Q: What does HSE06 with spin–orbit coupling give for the interface of ZnS0.75Se0.25 with Al0.5Ga0.5P on a (110) GaP substrate?
A: The hole barrier from the first layer into the second is -0.633 eV, the computed first layer's gap is 3.009 eV and the computed second layer's gap is 2.200 eV.

Q: What does a dielectric-dependent hybrid with spin–orbit coupling give for the interface of β-AlGaO3 with β-Al0.25Ga1.75O3 on a (−201) β-Al0.25Ga1.75O3 substrate (remark: this method failed a lab check: barrier for holes)?
A: The hole barrier from the first layer into the second is -0.126 eV.

Task: estimate the a dielectric-dependent hybrid with spin–orbit coupling result for β-Al0.5Ga1.5O3/β-AlIn0.25Ga0.75O3 on β-Al1.25Ga0.75O3(001) (remark: this method failed a lab check: barrier for holes).
Answer: hole barrier from the first layer into the second 0.105 eV

Task: estimate the a dielectric-dependent hybrid with spin–orbit coupling result for the interface of CaHf0.25Sn0.75O3 with PbSnO3 on a (001) NdScO3 substrate.
Answer: hole barrier from the first layer into the second -1.284 eV, computed first layer's gap 5.492 eV and computed second layer's gap 3.064 eV